Computed values

MAX-phase niobium gallium carbide, biaxial ε∥ = +2.4%, (11-20) plane
functional: PET-MAD-S 1.6 (machine-learned potential)
frequency of the lowest Γ-point optical mode (negative values denote imaginary frequencies): 71.74 1/cm

12H-CdI2 [P-3m1], sheet, 1 layer
functional: rev-vdW-DF2
cleavage energy Ecl: 0.2 J/m^2